DFT results

Q: What does r2SCAN give for B82 Ni2In?
A: The unit cell volume (Z = 2) is 81.62 Å³ and the volume per atom is 13.60 Å³.

Task: estimate the LDA result for scheelite-type YAsO4.
Answer: conventional cell volume 268.6 Å³, number of formula units Z 4 and volume per atom 11.19 Å³

Q: What does r2SCAN give for tetragonal intermetallic CaMgAu (I4/mmm, tetragonal)?
A: The unit-cell volume is 286.3 Å³, the number of atoms in the cell is 12 and the volume per atom is 23.86 Å³.

Task: estimate the PET-OMat-S (machine-learned potential) result for cubic intermetallic TiCoBi (F-43m, cubic).
Answer: cell volume V 219.5 Å³, number of atoms in the cell 12 and volume per atom 18.29 Å³

Task: estimate the PBE result for cubic niobium arsenide NbAs2 (Pa-3, cubic).
Answer: volume of the conventional unit cell 258.8 Å³ and number of formula units Z 4

Task: estimate the PET-OMat-S (machine-learned potential) result for tetragonal intermetallic AgIn4 (I4/m, tetragonal).
Answer: unit cell volume 251.1 Å³, number of atoms in the cell 10 and volume per atom 25.11 Å³

Q: What does r²SCANh give for tetragonal copper zinc tin sulfide Cu2ZnSnS4 (I-42m, tetragonal)?
A: The volume of the conventional unit cell (Z = 2) is 317.1 Å³ and the volume per atom is 19.82 Å³.

Q: What does r2SCAN give for chalcopyrite CdSiAs2?
A: The unit-cell volume (Z = 4) is 383.0 Å³.

Q: What does r²SCAN+rVV10 give for tetragonal Bi2O2Te (I4/mmm, tetragonal)?
A: The unit cell volume is 200.3 Å³ and the number of atoms in the cell is 10.

Task: estimate the PBEsol result for tetragonal intermetallic CoNiCu4 (P4/mmm, tetragonal).
Answer: unit-cell volume 65.90 Å³, number of atoms in the cell 6 and volume per atom 10.98 Å³

Task: estimate the r2SCAN result for Ba2CuSe3 (P4/nmm).
Answer: unit-cell volume (12 atoms) 353.5 Å³

Q: What does r2SCAN give for CaSbAsO6 (P312)?
A: The cell volume is 112.3 Å³, the number of atoms in the cell is 9 and the volume per atom is 12.48 Å³.

Q: What does r2SCAN give for hexagonal intermetallic Ti6CuSn2 (P-62m, hexagonal)?
A: The cell volume V (9 atoms) is 159.4 Å³.

Q: What does r2SCAN give for orthorhombic calcium scandium germanide CaScGe2 (Pmmn, orthorhombic)?
A: The cell volume (8 atoms) is 172.8 Å³.

Task: estimate the r2SCAN result for CaCu2Al3 (P6/mmm).
Answer: volume of the conventional unit cell 101.6 Å³ and number of atoms in the cell 6

Q: What does r2SCAN give for monoclinic strontium yttrium palladium oxide Sr2YPdO6 (P21/c, monoclinic)?
A: The unit cell volume (20 atoms) is 273.6 Å³ and the volume per atom is 13.68 Å³.